First-principles data

Task: estimate the r2SCAN result for TiO2 (space group P21/c).
Answer: shallow-acceptor binding energy (hydrogenic effective-mass model) 4.1 meV, acceptor Bohr radius 10.9 Å and static relative permittivity ε_r screening a point charge 169.5